Computed values

MACE-MPA-0 (machine-learned potential) run on tetragonal SnGeO4 (I-4m2) finished: unit cell volume (12 atoms) = 151.4 Å³
r²SCAN run on tetragonal In2CTe (I-42d) finished: unit cell volume = 390.2 Å³, number of formula units Z = 4
PET-OMat-S (machine-learned potential) run on H-phase Ti2AlN finished: unit cell volume = 106.1 Å³, number of formula units Z = 2
r2SCAN+rVV10 run on orthorhombic HgH2SeBr2 (Cmc2_1) finished: unit cell volume (Z = 4) = 534.2 Å³
r²SCAN run on cubic Sn3C5 (tin carbide) (P-43m) finished: unit cell volume = 103.8 Å³, number of formula units Z = 1
r²SCAN run on cubic AlTaO4 (aluminum tantalum oxide) (F-43m) finished: unit cell volume = 567.9 Å³, number of formula units Z = 4, volume per atom = 23.66 Å³
r²SCAN run on orthorhombic Y3ScSb3Te (Amm2) finished: unit cell volume (Z = 2) = 460.6 Å³, volume per atom = 28.79 Å³
GGA-PBEsol run on orthorhombic Ru2AsS (Pmm2) finished: unit cell volume (4 atoms) = 60.69 Å³, volume per atom = 15.17 Å³
r²SCAN run on cubic Cs2ScO6Cl (Fm-3m) finished: unit cell volume = 533.8 Å³, number of atoms in the cell = 40
PET-OMat-S (machine-learned potential) run on InSe (P63/mmc) finished: unit cell volume = 106.4 Å³, number of atoms in the cell = 4
GGA-PBEsol run on orthorhombic Sn4SSe3 (Pmmm) finished: unit cell volume (8 atoms) = 205.2 Å³
PET-OMat-S+D3(BJ) (machine-learned potential) run on triclinic PtSe2Br6 (P-1) finished: unit cell volume = 273.9 Å³, number of atoms in the cell = 9, volume per atom = 30.44 Å³
HSEsol run on tetragonal ThOSe (P4/nmm) finished: unit cell volume (6 atoms) = 111.2 Å³
r2SCAN+rVV10 run on monoclinic TiNb4Se10 (titanium niobium selenide) (Pm) finished: unit cell volume (Z = 1) = 404.5 Å³, volume per atom = 26.97 Å³
GGA-PBEsol run on TiSnS2Se2 (Imm2) finished: unit cell volume = 549.1 Å³, number of atoms in the cell = 24
r²SCAN run on orthorhombic Pd (Cmcm) finished: unit cell volume = 119.6 Å³, number of atoms in the cell = 8, volume per atom = 14.95 Å³
PET-OMAD-S (machine-learned potential) run on tetragonal intermetallic Nb5VSn2 (P-4m2) finished: unit cell volume = 141.3 Å³, number of atoms in the cell = 8, volume per atom = 17.66 Å³
DFT-LDA run on monoclinic Cd2Zn2Hg2S3Se3 (Cm) finished: unit cell volume = 569.3 Å³, number of atoms in the cell = 24
rev-vdW-DF2 run on hexagonal ZrTe2 (zirconium telluride) (P6_3mc) finished: unit cell volume = 182.7 Å³, number of atoms in the cell = 6
r²SCAN run on rhombohedral PbHgO3 (lead mercury oxide) (R-3c) finished: unit cell volume (hexagonal axes) = 422.4 Å³, number of formula units Z = 6
r2SCAN+D4 run on tetragonal LiAlSi2O6 (I-42d) finished: unit cell volume (40 atoms) = 478.4 Å³
r2SCAN+rVV10 run on (N2H6)Cl2 (Pa-3) finished: unit cell volume (40 atoms) = 476.4 Å³
r²SCAN run on hexagonal ZnIn2SnO6 (zinc indium tin oxide) (P-6m2) finished: unit cell volume = 126.8 Å³, number of formula units Z = 1
DFT-LDA run on tetragonal intermetallic Ir3Pt (P4/mmm) finished: unit cell volume = 56.29 Å³, number of formula units Z = 1
r²SCAN run on rhombohedral Ti3Al2C4 (titanium aluminum carbide) (R-3m) finished: unit cell volume (hexagonal axes) = 286.2 Å³, number of formula units Z = 3
r2SCAN+rVV10 run on monoclinic RbRe3Br10 (rubidium rhenium bromide) (C2/m) finished: unit cell volume (Z = 4) = 1627 Å³, volume per atom = 29.05 Å³
r²SCAN run on cubic In (Pm-3n) finished: unit cell volume = 216.3 Å³, number of atoms in the cell = 8
r2SCAN+U run on tetragonal Sr2VTcO6 (strontium vanadium technetium oxide) (I4/m) finished: unit cell volume = 238.6 Å³, number of atoms in the cell = 20, volume per atom = 11.93 Å³
DFT-LDA run on gamma TiAl finished: unit cell volume (Z = 1) = 30.41 Å³, volume per atom = 15.20 Å³
r²SCAN run on IrRh5Si4 (C2/m) finished: unit cell volume = 277.1 Å³, number of formula units Z = 2, volume per atom = 13.85 Å³
SevenNet-0 (machine-learned potential) run on hexagonal La2PdCuGe2 (lanthanum palladium copper germanide) (P-6m2) finished: unit cell volume = 135.9 Å³, number of formula units Z = 1, volume per atom = 22.65 Å³
r²SCAN run on MgCd2S3 (Cmc21) finished: unit cell volume (24 atoms) = 586.3 Å³, volume per atom = 24.43 Å³